{"compound": "Ir2PdZn9", "space_group": "P4/mmm, no. 123", "method": "r2SCAN", "energy above hull [meV/atom]": 35, "cohesive energy [eV/atom]": 2.91, "states at Fermi level [per eV per atom]": 0.34, "unenhanced Sommerfeld coefficient [mJ/(mol K²)]": 9.7, "density [g/cm³]": 10.91, "formation energy with spin-orbit coupling [eV/atom]": -0.266}
{"compound": "MnIn2Se2S2", "space_group": "C2, no. 5", "method": "r²SCAN+rVV10", "vibrational entropy (50 K) [J/(mol K)]": 39.9, "vibrational entropy (100 K) [J/(mol K)]": 97.3, "vibrational entropy (200 K) [J/(mol K)]": 189.0, "vibrational entropy (298 K) [J/(mol K)]": 252.0, "vibrational entropy (600 K) [J/(mol K)]": 369.6, "vibrational entropy (1000 K) [J/(mol K)]": 457.8}
{"compound": "Ag3Sn6As", "space_group": "P2_1/m, no. 11", "method": "PET-MAD, harmonic, on a structure that the potential relaxed and DFT didn't", "ratio of the lowest phonon gap's upper edge to its lower (1 if there is no gap) by a learned potential": 1.04, "zero-point energy by a learned potential [meV per atom]": 21.3, "vibrational entropy at 298 K by a learned potential [J/(mol K)]": 442}
{"compound": "Ta3Nb2Ir", "space_group": "Cmmm, no. 65", "method": "r2SCAN", "energy above hull [meV/atom]": 44, "cohesive energy [eV/atom]": 7.63, "states at Fermi level [per eV per atom]": 0.48, "unenhanced Sommerfeld coefficient [mJ/(mol K²)]": 6.72, "density [g/cm³]": 14.83, "formation energy with spin-orbit coupling [eV/atom]": -0.330}
{"compound": "312 MAX phase Ti3C2Ge", "method": "PBEsol+DMFT", "electronic heat capacity coefficient γ [mJ/(mol K²)]": 5.490, "experiment": "Sommerfeld coefficient = 6.42 mJ/(mol K²) (MAX phase, low-temperature heat capacity)"}
{"compound": "Zr2FeNi3", "space_group": "R-3m", "method": "r2SCAN", "energy above hull [meV/atom]": 83, "cohesive energy [eV/atom]": 5.30, "states at Fermi level [per eV per atom]": 0.94, "unenhanced Sommerfeld coefficient [mJ/(mol K²)]": 13.32, "density [g/cm³]": 8.08}
{"compound": "Cu2MgIn2S5", "space_group": "C2221", "method": "r²SCAN+rVV10, harmonic", "ratio of the lowest phonon gap's upper edge to its lower (1 if there is no gap) by r2SCAN": 1.14, "zero-point energy by r2SCAN [meV per atom]": 38.1, "vibrational entropy at 298 K by r2SCAN [J/(mol K)]": 315}
{"compound": "MgNiP2O7", "space_group": "P-1, no. 2", "method": "r²SCAN+U", "vibrational entropy (50 K) [J/(mol K)]": 7, "vibrational entropy (100 K) [J/(mol K)]": 34, "vibrational entropy (200 K) [J/(mol K)]": 101, "vibrational entropy (298 K) [J/(mol K)]": 163, "vibrational entropy (600 K) [J/(mol K)]": 309, "vibrational entropy (1000 K) [J/(mol K)]": 436}
{"compound": "Ag2Ni3F8", "space_group": "C2/m, no. 12", "method": "r²SCAN+U", "isochoric heat capacity (50 K) [J/(mol K)]": 66, "isochoric heat capacity (100 K) [J/(mol K)]": 146, "isochoric heat capacity (200 K) [J/(mol K)]": 243, "isochoric heat capacity (298 K) [J/(mol K)]": 282, "isochoric heat capacity (600 K) [J/(mol K)]": 312, "isochoric heat capacity (1000 K) [J/(mol K)]": 320}
{"compound": "TiSnSe2Te2", "space_group": "P2/m, no. 10", "method": "PBEsol+DMFT", "electronic heat capacity coefficient γ [mJ/(mol K²)]": 4.614}
{"compound": "CrFeB", "space_group": "Ima2", "method": "r2SCAN", "energy above hull [meV/atom]": 114, "cohesive energy [eV/atom]": 4.95, "states at Fermi level [per eV per atom]": 0.37, "unenhanced Sommerfeld coefficient [mJ/(mol K²)]": 2.61, "density [g/cm³]": 7.17}
{"compound": "Sc2C", "space_group": "Fd-3m, no. 227", "method": "PET-OMAD-S (machine-learned potential)", "lowest optical phonon at the zone centre (negative if imaginary) [cm⁻¹]": 172.1, "mean linear thermal expansion coefficient at 300 K [10⁻⁶/K]": 7.469, "mean Grüneisen parameter at 300 K": 0.840, "heat capacity at constant pressure at 300 K [J/(mol K)]": 62.61, "entropy at 298.15 K [J/(mol K)]": 62.79}
{"compound": "Ti5Au6Zn", "space_group": "Immm, no. 71", "method": "r2SCAN", "energy above hull [meV/atom]": 63, "cohesive energy [eV/atom]": 4.18, "states at Fermi level [per eV per atom]": 0.67, "unenhanced Sommerfeld coefficient [mJ/(mol K²)]": 19.0, "density [g/cm³]": 12.22, "formation energy with spin-orbit coupling [eV/atom]": -0.431}
{"compound": "melt-quenched amorphous Ge14As20Se66 (at.%)", "method": "r²SCAN+rVV10", "remark": "a learned potential made the glass", "vibrational entropy at 300 K [k_B per atom]": 4.96, "zero-point energy [meV/atom]": 27.4}
{"compound": "CaAs2O6", "space_group": "P-31m", "method": "first-order quasi-harmonic phonons in HSE06 (with r²SCAN's k-mesh correction)", "mean linear thermal expansion at 300 K by HSE06 [10⁻⁶/K]": 6.3, "mean linear thermal expansion from 300 to 1000 K by HSE06 [10⁻⁶/K]": 7.8, "mean Grüneisen parameter at 300 K by HSE06": 0.91, "thermal pressure coefficient at 300 K by HSE06 [MPa/K]": 2.22, "Reuss bulk modulus at 300 K by HSE06 [GPa]": 115.8, "heat capacity at constant pressure at 300 K by HSE06 [J/(mol K)]": 153.9}
{"compound": "BaSrGe2", "space_group": "Pmc2_1, no. 26", "method": "r2SCAN", "energy above hull [meV/atom]": 30, "cohesive energy [eV/atom]": 3.59, "states at Fermi level [per eV per atom]": 0.24, "unenhanced Sommerfeld coefficient [mJ/(mol K²)]": 2.28, "density [g/cm³]": 5.00}
{"compound": "IrZn4", "space_group": "I4/m, no. 87", "method": "r2SCAN", "energy above hull [meV/atom]": 38, "cohesive energy [eV/atom]": 2.81, "states at Fermi level [per eV per atom]": 0.31, "unenhanced Sommerfeld coefficient [mJ/(mol K²)]": 3.60, "density [g/cm³]": 10.96, "formation energy with spin-orbit coupling [eV/atom]": -0.204}
{"compound": "Ti4NbCo3", "space_group": "Pmmm, no. 47", "method": "r2SCAN", "energy above hull [meV/atom]": 84, "cohesive energy [eV/atom]": 5.14, "states at Fermi level [per eV per atom]": 0.76, "unenhanced Sommerfeld coefficient [mJ/(mol K²)]": 14.40, "density [g/cm³]": 6.72}
{"compound": "Ba5Pd2Zn5", "space_group": "C2/m, no. 12", "method": "r2SCAN", "energy above hull [meV/atom]": 57, "cohesive energy [eV/atom]": 2.47, "states at Fermi level [per eV per atom]": 0.69, "unenhanced Sommerfeld coefficient [mJ/(mol K²)]": 19.4, "density [g/cm³]": 5.38}
{"compound": "Ni4Pt4Cu", "space_group": "I4/mmm, no. 139", "system": "(110) in-plane biaxial strain of +1.5%", "method": "PBEsol+DMFT", "electronic heat capacity coefficient γ [mJ/(mol K²)]": 80.937}
{"compound": "HfNi2Pt", "space_group": "P4/mmm, no. 123", "method": "r2SCAN", "energy above hull [meV/atom]": 7, "cohesive energy [eV/atom]": 6.08, "states at Fermi level [per eV per atom]": 0.18, "unenhanced Sommerfeld coefficient [mJ/(mol K²)]": 1.68, "density [g/cm³]": 14.73, "formation energy with spin-orbit coupling [eV/atom]": -0.741}
{"compound": "pyrite-type MgO2", "method": "r²SCAN, harmonic", "ratio of the lowest phonon gap's upper edge to its lower (1 if there is no gap) by r2SCAN": 1.51, "zero-point energy by r2SCAN [meV per atom]": 79.0, "vibrational entropy at 298 K by r2SCAN [J/(mol K)]": 41.7, "harmonic heat capacity per volume at 298 K by r2SCAN [MJ/(m³·K)]": 3.13}
{"compound": "ScZr4TiSi4", "space_group": "P4/m, no. 83", "method": "r2SCAN", "energy above hull [meV/atom]": 28, "cohesive energy [eV/atom]": 5.90, "states at Fermi level [per eV per atom]": 0.56, "unenhanced Sommerfeld coefficient [mJ/(mol K²)]": 13.1, "density [g/cm³]": 5.18}
{"compound": "RuIn2", "space_group": "Fddd, no. 70", "system": "3 GPa", "method": "PBEsol+DMFT", "electronic heat capacity coefficient γ [mJ/(mol K²)]": 0.606}